Crystal, Space group, Functional, "Unit-cell volume (hexagonal axes, 12 atoms) [Å³]", Volume per atom [Å³]
NaMoO2, R-3m, LDA, 119.0, 9.915